{"formula": "Sn3Se2Cl2", "sg": "C2/m", "xc": "r²SCAN+rVV10", "formation energy [eV per atom]": -0.74}
{"formula": "4H-SiC(000-1) contacted by LaNi3", "xc": "r²SCAN with HSE06 band edges", "remark": "this method failed its lab check", "electron barrier [eV]": 1.60, "hole barrier [eV]": 1.53}
{"formula": "Co3AuAl4", "sg": "P4/mmm", "xc": "r²SCAN + spin-orbit coupling", "orbital moments (spins along a, Au) [μB]": 0.014}
{"formula": "orthorhombic InScAl3Sb5", "sg": "#44", "xc": "PET-OMat-S (machine-learned potential)", "lowest optical phonon at the zone centre (negative if imaginary) [cm⁻¹]": 28.99}
{"formula": "tetragonal Y2Ni3CuGa4", "sg": "#115", "xc": "r2SCAN", "plasma frequency [eV]": 5.02, "rms Fermi velocity [×10⁵ m/s]": 5.03, "resistivity times mean free path [×10⁻¹⁶ Ω m²]": 10.2, "lowest plasma frequency [eV]": 3.97, "highest plasma frequency [eV]": 5.47, "resistivity times mean free path along best axis [×10⁻¹⁶ Ω m²]": 8.51}
{"formula": "tetragonal AgAl3As2Te2", "sg": "#115", "case": "arsenic-on-aluminum antisite, site 2f at 0.5 0.5 0.28", "xc": "r²SCAN+rVV10 with HSE06 band edges", "remark": "further charges may be stable", "zero phonon line (hole capture at charge -2) [eV]": 1.11, "relaxation energy (hole capture at charge -2) [eV]": 0.31, "emission peak if radiative (hole capture at charge -2) [eV]": 0.80, "emission width at 300 K (hole capture at charge -2) [eV]": 0.30}
{"formula": "scheelite-type ScVO4", "sg": "I41/a", "case": "Fe on Sc's site", "xc": "r²SCAN with HSE06 band edges", "remark": "further charges may be stable", "transition level above valence band (+2/0) [eV]": 0.56, "transition level below conduction band (+2/0) [eV]": 3.42, "transition level above valence band (0/-1) [eV]": 2.74, "transition level below conduction band (0/-1) [eV]": 1.23}
{"formula": "orthorhombic Y3MgIr2PtZn2", "sg": "#38", "xc": "r2SCAN", "reflectance (450 nm) [%]": 53, "reflectance (550 nm) [%]": 54, "reflectance (633 nm) [%]": 61, "reflectance (650 nm) [%]": 62}
{"formula": "triclinic Cs2In2(Te4O10)(TeO3)2", "sg": "#2", "case": "(11-1) surface plane, terminated by O over O (out of CsO2), CsO (out of CsO2) and Te, from the bulk band edges", "xc": "HSE06", "surface electron affinity [eV]": 2.34}
{"formula": "HfTiTaMo", "sg": "F-43m", "xc": "r2SCAN", "bulk modulus [GPa]": 145}
{"formula": "triclinic V2SiTe4", "sg": "#2", "xc": "r²SCAN+rVV10", "density [g/cm³]": 6.26, "energy above competing phases [meV/atom]": 67, "cohesive energy [eV/atom]": 3.94}
{"formula": "amorphous Sb₁₀Si₇Te₈₃", "xc": "r²SCAN+D3", "remark": "a learned potential made the glass", "formation energy [eV/atom]": 0.068}
{"formula": "BaSrAgBi", "sg": "F-43m", "xc": "HSE06", "formation energy [eV per atom]": -0.73}
{"formula": "trigonal MgSc2S3", "sg": "#164", "xc": "r2SCAN", "formation energy [eV per atom]": -1.95}
{"formula": "monoclinic FrRbAg2Se2", "sg": "#12", "xc": "HISS", "volume [Å³ per atom]": 31.7}
{"formula": "cubic CoPtP", "sg": "#216", "xc": "r2SCAN", "reflectance (450 nm) [%]": 53, "reflectance (550 nm) [%]": 56, "reflectance (633 nm) [%]": 56, "reflectance (650 nm) [%]": 57}
{"formula": "tetragonal Mo2Ni", "sg": "#140", "case": "+1.6% biaxial strain in the (001) plane", "xc": "HSE06", "density of states within about 0.2 eV of the Fermi level [states/eV per atom]": 0.691}
{"formula": "orthorhombic Ca2MgWN4", "sg": "#31", "xc": "r2SCAN", "highest polar longitudinal frequency [cm-1]": 926}
{"formula": "hexagonal BaRh2Al9", "sg": "#191", "xc": "r2SCAN", "field gradient Vzz (Ba) [×10²¹ V/m²]": -1.47, "field gradient's asymmetry (Ba)": 0.00, "quadrupole coupling size (Ba) [MHz]": 8.39, "highest NQR line (Ba) [MHz]": 4.19, "field gradient Vzz (Rh) [×10²¹ V/m²]": -3.88, "field gradient's asymmetry (Rh)": 0.00}
{"formula": "monoclinic K2Cu2GeS4", "sg": "#13", "xc": "r²SCAN + spin-orbit coupling", "undoped conductivity over relaxation time (900 K) [×10¹⁸ per Ω m s]": 0.00026}
{"formula": "YSc5Ir6", "sg": "Cmmm", "xc": "r2SCAN", "field gradient Vzz (Y) [×10²¹ V/m²]": -1.13, "field gradient's asymmetry (Y)": 0.18}
{"formula": "rhombohedral PdPt2Te3Se3", "sg": "#146", "xc": "rVV10", "lowest optical phonon at the zone centre (negative if imaginary) [cm⁻¹]": 82.09}
{"formula": "LaSc0.25Rh0.75O3", "sg": "#62", "case": "randomly mixed alloy", "xc": "r2SCAN", "mean nearest neighbour distances (Sc–O) [Å]": 2.08, "mean nearest neighbour distances (Rh–O) [Å]": 2.06}
{"formula": "SrSi2-type BaSi2", "case": "+1.2% biaxial strain in the (001) plane", "xc": "PBEsol", "lowest optical phonon at the zone centre (negative if imaginary) [cm⁻¹]": 54.10}